DFT results

According to PBE+D3(BJ), Cs5 H2 K1 Te2 (I4/mmm) has a cell volume of 784.8 Å³, a number of formula units Z of 2 and a volume per atom of 39.24 Å³.
According to TM, Co1 Nb1 Si1 (P4/nmm) has a unit cell volume (6 atoms) of 79.56 Å³ and a volume per atom of 13.26 Å³.